Computed values

According to r2SCAN meta-GGA, monoclinic Al$_2$S$_3$ (space group Cc) has a unit cell volume of 438.0 Å³, a number of formula units Z of 4 and a volume per atom of 21.90 Å³.
At the GGA-PBEsol level, monoclinic Cu$_3$Ni$_2$ (space group C2/m) shows a unit cell volume of 109.3 Å³, a number of atoms in the cell of 10 and a volume per atom of 10.93 Å³.
According to r2SCAN meta-GGA, hexagonal EuAg$_2$Zn$_3$ (space group P6/mmm) has a unit cell volume of 113.9 Å³ and a number of atoms in the cell of 6.
According to r²SCAN+D3(BJ)-ATM, tetragonal HfTiGe$_2$O$_8$ (space group I$\bar{4}$) has a unit cell volume of 236.2 Å³ and a number of formula units Z of 2.
According to WC, rhombohedral ScLu$_2$AlO$_6$ (space group R3) has a unit cell volume (hexagonal axes, 30 atoms) of 349.6 Å³ and a volume per atom of 11.65 Å³.
At the r2SCAN meta-GGA level, hexagonal ScTaN$_2$ (space group P6$_3$/mmc) shows a unit cell volume of 86.32 Å³ and a number of formula units Z of 2.
At the GAM level, SrPdPt2O6 (space group Cmmm) shows a unit cell volume of 259.9 Å³ and a number of formula units Z of 2.
At the GFN1-xTB (tight binding) level, bcc Nb shows a unit cell volume of 38.16 Å³, a number of atoms in the cell of 2 and a volume per atom of 19.08 Å³.
At the optB88-vdW level, tetragonal Rh$_5$Au (space group P4/mmm) shows a unit cell volume of 88.20 Å³ and a number of formula units Z of 1.
At the r2SCAN meta-GGA level, orthorhombic NbWC (space group Pmn2$_1$) shows a unit cell volume of 78.75 Å³ and a number of formula units Z of 2.
At the r²SCAN+rVV10 level, tetragonal BaSr$_2$AlO (space group P4/mmm) shows a unit cell volume (5 atoms) of 144.8 Å³ and a volume per atom of 28.95 Å³.
At the r²SCAN+rVV10 level, tetragonal Ta$_4$CoAs (space group I422) shows a unit cell volume of 190.0 Å³ and a number of atoms in the cell of 12.